DFT results

Ga2Al3P2As3 [R3m]
functional: PBEsol
conventional cell volume (hexagonal axes): 654.0 Å³
number of formula units Z: 3
volume per atom: 21.80 Å³

NaInS2 [R-3m]
functional: PBEsol
unit cell volume (hexagonal axes): 248.7 Å³
number of formula units Z: 3

Mo3Be2B2 [Immm]
functional: r2SCAN
volume of the conventional unit cell (Z = 2): 142.4 Å³

HfCo7 [P-6m2]
functional: PBEsol
unit cell volume (Z = 1): 91.34 Å³

SnF3 [Fm-3m]
functional: PBEsol
volume of the unit cell (32 atoms): 656.6 Å³

rock salt EuSe
functional: rev-vdW-DF2
conventional cell volume: 220.9 Å³
number of atoms in the cell: 8
volume per atom: 27.61 Å³

Co3PtN [P-4m2]
functional: r2SCAN
remark: not the ground state
volume of the unit cell (5 atoms): 54.90 Å³

V3Pt5 [P4/mmm]
functional: r²SCAN+rVV10
cell volume: 113.5 Å³
number of atoms in the cell: 8
volume per atom: 14.19 Å³